Calculated properties

Crystal	Symmetry	Functional	Result
GaTa4Te6Se2	Imm2	r²SCAN+rVV10 shifted to the HSE06 gap	theoretical absorption threshold measured from the band-gap energy 0.45 eV; photon energy at which the direct absorption coefficient reaches 10 μm⁻¹ 1.18 eV; α_direct at λ = 589 nm 22 per μm; photovoltaic efficiency limit of a 0.5 μm film from direct optical transitions 15.6 %
C10H6N2O4Se2	P21/c	r²SCAN+rVV10 shifted to the HSE06 gap	theoretical absorption threshold measured from the band-gap energy 0.01 eV; photon energy at which the direct absorption coefficient reaches 10 μm⁻¹ 1.90 eV; photovoltaic efficiency limit of a 0.5 μm film from direct optical transitions 23.4 %
GdCrI6	C2	r²SCAN+U+rVV10 shifted to the HSE06 gap	theoretical absorption threshold measured from the band-gap energy 0.21 eV; photon energy at which the direct absorption coefficient reaches 10 μm⁻¹ 2.23 eV; α_direct at λ = 589 nm 2.2 per μm; photovoltaic efficiency limit of a 0.5 μm film from direct optical transitions 18.7 %
CrSnGeO6	P42nm	r²SCAN+U shifted to the HSE06 gap	theoretical absorption threshold measured from the band-gap energy 0.05 eV; photon energy at which the direct absorption coefficient reaches 10 μm⁻¹ 2.35 eV; α_direct at λ = 589 nm 1.6 per μm; photovoltaic efficiency limit of a 0.5 μm film from direct optical transitions 20.6 %